First-principles data

cubic diamond (carbon) | DFT (r2SCAN) | work of adhesion to Ni(001) by r2SCAN 3.73 J/m² | energy of the interface with Ni(001) by r2SCAN 4.02 J/m² | wetting ratio with Ni(001) by r2SCAN 0.73